{"formula": "Ca₂CuAuSb₂", "sg": "Pm, #6", "xc": "r²SCAN", "E_f [eV/atom]": -0.81}
{"formula": "Au₂HgSiS₃Se", "sg": "Cm, #8", "case": "keeping the Ag₂HgSiS₃Se lattice", "xc": "BEEF-vdW", "remark": "doubtful: the gap is so narrow that the bands may be inverted", "me* [mₑ]": 0.34}
{"formula": "Pd₂PtAu₈", "sg": "C2/m, #12", "xc": "r²SCAN", "unscreened Drude plasma frequency ħω_p [eV]": 6.10, "minimum unscreened ħω_p over polarizations [eV]": 5.70, "energy of the lowest plasmon mode [eV]": 22.61, "LSPR quality factor −ε′/ε″ (λ = 633 nm)": 0.47, "solar absorptivity of the opaque material [%]": 33, "visible light transmittance of a 10 nm film [%]": 29}
{"formula": "ScF₃(100)/BaSrTi₂O₆(110) [perovskite (100)]", "xc": "r2SCAN+rVV10 with HSE06 band edges", "valence band offset of ScF₃ with respect to BaSrTi₂O₆ [eV]": -3.62, "conduction band offset of ScF₃ with respect to BaSrTi₂O₆ [eV]": 1.87}